Calculated properties

Q: What does r2SCAN give for hexagonal Ti₂TaB₆ (P6/mmm)?
A: The unit-cell volume (9 atoms) is 78.39 Å³.